Simulation summary

wurtzite zinc(II) selenide, native zinc interstitial; r2SCAN with HSE06 band edges (remark: further charges may be stable); FWHM at 300 K of the luminescence from hole capture by a centre of charge +1: 0.37 eV
MgO (magnesia) (Fm-3m), zirconium substituting for magnesium; r2SCAN with HSE06 band edges; FWHM at 300 K of the luminescence from hole capture by a centre of charge +1: 0.79 eV
wolframite indium tantalate (P2/c), magnesium substituting for indium; r2SCAN with HSE06 band edges; free-to-bound emission linewidth at 300 K (electron capture in charge state 0): 0.72 eV
Ca3Ti2O7 (Cmc21), interstitial O; r2SCAN with HSE06 band edges; FWHM at 300 K of the luminescence from hole capture by a centre of charge -2: 0.66 eV
Al1 Ba2 Se5 Y1 (P-1), magnesium substituting for yttrium; r2SCAN+rVV10 with HSE06 band edges; free-to-bound emission linewidth at 300 K (electron capture in charge state 0): 0.49 eV
Ca1 O21 P6 Ta2 (C2/m), tantalum-on-calcium antisite defect; r2SCAN with HSE06 band edges (remark: further charges may be stable); FWHM at 300 K of the luminescence from hole capture by a centre of charge +2: 0.78 eV
Y2Mo3O12 (yttrium molybdate) (P-42_1m), nitrogen substituting for oxygen, site 4e at 0.37 0.87 0.69; r2SCAN with HSE06 band edges; free-to-bound emission linewidth at 300 K (electron capture in charge state 0): 0.64 eV
BaMg2P2 (P-3m1), P vacancy; r2SCAN+rVV10 with HSE06 band edges (remark: further charges may be stable); free-to-bound emission linewidth at 300 K (electron capture in charge state +2): 0.35 eV
rutile magnesium fluoride (P4_2/mnm), vacancy on the fluorine sublattice; hybrid DFT (HSE06); FWHM at 300 K of the luminescence from hole capture by a centre of charge 0: 0.90 eV
O12 W1 Y6 (R-3), fluorine substituting for oxygen, site 18f at 0.03 0.22 0.4; r2SCAN with HSE06 band edges; FWHM at 300 K of the luminescence from hole capture by a centre of charge 0: 0.66 eV
Ga2 S2 Te1 (I4_1md), tellurium-on-gallium antisite defect; r2SCAN+rVV10 with HSE06 band edges (remark: further charges may be stable); free-to-bound emission linewidth at 300 K (electron capture in charge state 0): 0.39 eV
Sr2NF (Fd-3m), F on N's site; r2SCAN with HSE06 band edges (remark: further charges may be stable); FWHM at 300 K of the luminescence from hole capture by a centre of charge 0: 0.39 eV
As1 Cu4 K1 S4 (P2_1), cobalt substituting for arsenic; r2SCAN with HSE06 band edges (remark: further charges may be stable); FWHM at 300 K of the luminescence from hole capture by a centre of charge -1: 0.23 eV
CaMgSi2O6 (calcium magnesium metasilicate) (C2/c), silicon-on-magnesium antisite defect; r2SCAN with HSE06 band edges (remark: further charges may be stable); FWHM at 300 K of the luminescence from hole capture by a centre of charge +1: 1.04 eV
Y2Mo4O15 (P21/c), N on O's site, site 4e at 0.26 0.64 0.38; r2SCAN with HSE06 band edges (remark: further charges may be stable); FWHM at 300 K of the luminescence from hole capture by a centre of charge -1: 0.62 eV
sinoite (disilicon dinitride oxide), zinc substituting for silicon; r2SCAN with HSE06 band edges; free-to-bound emission linewidth at 300 K (electron capture in charge state -1): 0.71 eV
Ba1 La2 O5 Pd1 (P4/mbm), potassium substituting for barium; r2SCAN with HSE06 band edges (remark: further charges may be stable); free-to-bound emission linewidth at 300 K (electron capture in charge state 0): 0.55 eV
HfO2 (hafnia) (P4_2/nmc), niobium substituting for hafnium; r2SCAN with HSE06 band edges; FWHM at 300 K of the luminescence from hole capture by a centre of charge 0: 0.68 eV
O12 Tm6 U1 (R-3), interstitial hydrogen atom; r2SCAN with HSE06 band edges (remark: further charges may be stable); FWHM at 300 K of the luminescence from hole capture by a centre of charge 0: 0.58 eV
NaCl-type barium selenide, arsenic substituting for selenium; r2SCAN+rVV10 with HSE06 band edges; free-to-bound emission linewidth at 300 K (electron capture in charge state 0): 0.36 eV
ordered In0.5Al0.5N (Pmc2_1), nitrogen-on-indium antisite defect; r2SCAN with HSE06 band edges; free-to-bound emission linewidth at 300 K (electron capture in charge state +1): 0.50 eV
hexagonal lithium phosphide, carbon substituting for phosphorus; r2SCAN with HSE06 band edges; FWHM at 300 K of the luminescence from hole capture by a centre of charge -1: 0.34 eV
S3 Sr2 Zn1 (Pnma), native sulfur interstitial; r2SCAN with HSE06 band edges; FWHM at 300 K of the luminescence from hole capture by a centre of charge -2: 0.52 eV
Ge1 N4 Si1 Zn2 (I-4), vacancy on the germanium sublattice; r2SCAN with HSE06 band edges (remark: further charges may be stable); free-to-bound emission linewidth at 300 K (electron capture in charge state 0): 0.37 eV